Calculations on intermetallic Hf3Ga2Al4 (C2/m) with DFT-r2SCAN yield a Re(ε) at 633 nm of 3.6 and an Im(ε) at 633 nm of 23.

With DFT-r2SCAN, we obtain for zirconium iron germanide (Zr2FeGe2) (P4/mbm) a Re(ε) at 633 nm of 3.9 and an Im(ε) at 633 nm of 17.

With DFT-r2SCAN, we obtain for magnesium iridium gallium germanide (Mg3IrGa3Ge2) (P-62m) a Re(ε) at 633 nm of 9.3 and an Im(ε) at 633 nm of 21.

Calculations on barium platinum gallium germanide (Ba2Pt4GaGe3) (P-4m2) with DFT-r2SCAN yield a Re(ε) at 633 nm of -7.6 and an Im(ε) at 633 nm of 14.

Calculations on calcium iridium zinc arsenide (Ca2Ir4ZnAs3) (P-4m2) with DFT-r2SCAN yield a Re(ε) at 633 nm of 0.20 and an Im(ε) at 633 nm of 21.

Calculations on intermetallic RhAu2Zn (P4/mmm) with DFT-r2SCAN yield a Re(ε) at 633 nm of -1.1 and an Im(ε) at 633 nm of 17.

With DFT-r2SCAN, we obtain for intermetallic La7Zn (Fm-3m) a Re(ε) at 633 nm of -21 and an Im(ε) at 633 nm of 22.

Calculations on Pt3Sn4 (R-3m) with DFT-r2SCAN yield a Re(ε) at 633 nm of -3.2 and an Im(ε) at 633 nm of 18.

With DFT-r2SCAN, we obtain for Mg2Rh4GaSi (P4/mmm) a Re(ε) at 633 nm of 0.38 and an Im(ε) at 633 nm of 18.

With DFT-r2SCAN, we obtain for Ir2TiGe (I4/mmm) a Re(ε) at 633 nm of 16 and an Im(ε) at 633 nm of 19.

Calculations on intermetallic LaMg4In2 (P42/mnm) with DFT-r2SCAN yield a Re(ε) at 633 nm of -11 and an Im(ε) at 633 nm of 21.

Calculations on VO2Te (C2/m) with r²SCAN+U yield a Re(ε) at 633 nm of -7.2 and an Im(ε) at 633 nm of 6.7.

Calculations on tungsten nickel antimonide (WNi6Sb) (Pmm2) with DFT-r2SCAN yield a Re(ε) at 633 nm of 1.8 and an Im(ε) at 633 nm of 32.

With DFT-r2SCAN, we obtain for magnesium rhodium silicide (Mg2RhSi2) (C2/m) a Re(ε) at 633 nm of 0.20 and an Im(ε) at 633 nm of 16.

Calculations on WMo2Te2S4 (P3m1) with r²SCAN+rVV10 yield a Re(ε) at 633 nm of 16 and an Im(ε) at 633 nm of 9.0.

With DFT-r2SCAN, we obtain for intermetallic Pd6Ag2Au (Fmmm) a Re(ε) at 633 nm of -11 and an Im(ε) at 633 nm of 17.

Calculations on intermetallic YCrAl5 (P4/mmm) with DFT-r2SCAN yield a Re(ε) at 633 nm of 1.1 and an Im(ε) at 633 nm of 20.

Calculations on intermetallic La2Pt8Sn (Amm2) with DFT-r2SCAN yield a Re(ε) at 633 nm of -4.3 and an Im(ε) at 633 nm of 21.

Calculations on lanthanum gallium bromide (La10Ga5Br4) (I4/mcm) with r²SCAN+rVV10 yield a Re(ε) at 633 nm of 1.3 and an Im(ε) at 633 nm of 19.

With DFT-r2SCAN, we obtain for Zr8C2N3 (C2/m) a Re(ε) at 633 nm of 1.0 and an Im(ε) at 633 nm of 15.

Calculations on intermetallic SrNiSn3 (Pmn21) with DFT-r2SCAN yield a Re(ε) at 633 nm of -3.8 and an Im(ε) at 633 nm of 28.

Calculations on intermetallic ZrTa2 (P63/mmc) with DFT-r2SCAN yield a Re(ε) at 633 nm of 1.5 and an Im(ε) at 633 nm of 30.

With DFT-r2SCAN, we obtain for intermetallic Sr2MgAu3Al4 (P-4m2) a Re(ε) at 633 nm of -9.1 and an Im(ε) at 633 nm of 14.

Calculations on intermetallic Y3Cu2Zn (P-3m1) with DFT-r2SCAN yield a Re(ε) at 633 nm of -1.5 and an Im(ε) at 633 nm of 9.9.